Computed values

nowackiite (Zn$_3$Cu$_6$As$_4$S$_{12}$), Co replacing Zn (Co$_\text{Zn}$), in the growth limit that most favours this defect; r²SCAN with HSE06 band edges (remark: further charges may be stable); formation energy (charge 0, Fermi level at VBM): 0.22 eV; formation energy (charge -1, Fermi level at VBM): 1.20 eV